formula, space group, functional, result
MgP3, "R-3m, rhombohedral", r²SCAN, "volume of the unit cell (hexagonal axes, Z = 6) 473.3 Å³; volume per atom 19.72 Å³"
Li2SbBiO6, "R3, rhombohedral", PBEsol, cell volume V (hexagonal axes) 357.7 Å³; number of atoms in the cell 30
MgV6Sn6, "P6/mmm, hexagonal", r²SCAN, unit-cell volume 238.7 Å³; number of atoms in the cell 13
alpha-lead tin fluoride, "P4/nmm, tetragonal", rev-vdW-DF2, volume of the unit cell 197.0 Å³; number of atoms in the cell 12
AgHgAsS3, "Cc, monoclinic", PBEsol, volume of the unit cell (24 atoms) 515.7 Å³
YScGa2N4, "C2/m, monoclinic", r²SCAN, volume of the unit cell (Z = 2) 184.1 Å³; volume per atom 11.51 Å³
Al2Cu, "P2_1/m, monoclinic", EAM (force field), unit cell volume (Z = 2) 82.10 Å³; volume per atom 13.68 Å³
MnSnO2, "Cc, monoclinic", r2SCAN+U, unit-cell volume (Z = 4) 252.8 Å³; volume per atom 15.80 Å³